Computed values

compound  symmetry  system  functional  remark  result  measured
SnPt6Ba2B  R-3m, rhombohedral  -  DFT-r2SCAN  -  ε2 at 3 eV excluding the intraband (Drude) term 9.7; ε2 at 5 eV excluding the intraband (Drude) term 5.8  -
AuK4HI2  P2/m, monoclinic  -  r2SCAN+rVV10  -  hull distance 80 meV atom⁻¹; cohesive energy 2.50 eV/atom; ρ_calc 3.45 g cm⁻³; ΔHf (incl. SOC) -0.887 eV/atom  -
Ru2YSrGe2  P4mm, tetragonal  on the lattice of SrCaRu2Ge2  DFT-r2SCAN  -  ρph(300 K) in the ab plane 90.32 μΩ-cm; c-axis electron-phonon resistivity at 300 K 105.1 μΩ-cm; e-ph coupling constant 0.399; mean free path le of conduction electrons at 300 K 2.762 nm  -
GaAuNi2  P4/mmm, tetragonal  -  PET-OMat-S (machine-learned potential)  -  C44 89.70 GPa; isotropic Poisson ratio (VRH) 0.318; aggregate compressional wave velocity VP 4.548 km/s; shear sound speed (polycrystalline) 2.349 km/s; Debye temperature from elastic constants 330.2 K  -
Hf4C3N  Cmmm, orthorhombic  -  TM  -  computed Eg 0.00 eV  -
NpLa3Rb3Se8  R-3m, rhombohedral  -  r2SCAN+rVV10 shifted to the HSE06 gap  -  computed onset energy in excess of the band gap Eg 0.11 eV; photon energy hν at the 10 per micron onset of direct absorption 3.82 eV; direct contribution to the absorption coefficient at 589 nm 0.00 per μm; ideal solar conversion efficiency of a 0.5 micron thick PV cell without phonon-assisted absorption 7.5 %  -
Ru6Ca4O19  I23, cubic  -  DFT-r2SCAN  -  phonon cut-off frequency ν_max 730 cm-1; phonon band centre 358 cm-1; Debye temperature from the first moment of the phonon density of states 687 K; maximum phonon gap width Δω_max 18 cm-1; energy of zero-point lattice vibrations 66.6 meV atom⁻¹; constant-volume specific heat capacity at 298 K 0.516 J g⁻¹ K⁻¹  -
bismuth magnesium titanate  P1, triclinic  -  DFT-r2SCAN  signs depend on the cell's orientation  piezoelectric strain tensor component d21 9.3 pC/N; piezoelectric strain tensor component d22 -7.0 pC/N; piezoelectric strain tensor component d23 -17.0 pC/N; piezoelectric strain tensor component d24 46.7 pC/N; piezoelectric strain tensor component d25 6.0 pC/N; piezoelectric strain tensor component d26 -43.4 pC/N  -
GaPdZr4  I422, tetragonal  -  DFT-r2SCAN  -  average partial charge on zirconium by Bader partitioning 0.76 e; average partial charge on palladium by Bader partitioning -1.67 e; average partial charge on gallium by Bader partitioning -1.37 e  -
NbScCa2O6  Fm-3m, cubic  -  DFT (LDA)  doubtful  hole effective mass (harmonic mean over directions) 1.266 m0  -
GaNaRb2I4  P2/m, monoclinic  -  r2SCAN+rVV10 shifted to the HSE06 gap  -  long-wavelength limit of the optical refractive index n∞ 1.93; clamped-ion dielectric permittivity ε(∞) 3.74; index of refraction n for 589 nm light 2.01; birefringence in the long-wavelength limit 0.025; optical anisotropy Δn (589 nm) 0.031; Abbe coefficient 16  -
Si2N2O  Cmc21  Sb migration by the interstitial mechanism, orthorhombic, charge -1  DFT-r2SCAN  -  migration energy barrier along the [0 0 1] direction 0.80 eV  -
Rb3Tm2ScTe6  C2/m  -  r2SCAN+rVV10 shifted to the HSE06 gap  -  refractive index at 589 nm normal to the ab plane 2.57; b-axis refractive index at 589 nm 2.87; refractive index along the a axis at 589 nm 2.87  -
FeMnB2  P21/m, monoclinic  -  r2SCAN, from the optical spectrum  -  ħω_p (Drude) 4.00 eV  -
trivanadium pentoxide  P-1, triclinic  -  r2SCAN+U  -  bulk modulus B0 211 GPa  V3O5 (phase not stated): bulk modulus 269 GPa (single crystal, isothermal, linear P-V fit to 5.5 GPa, static compression)
VSiTe3  P-1, triclinic  -  DFT-HSE06  -  computed Eg 0.61 eV  -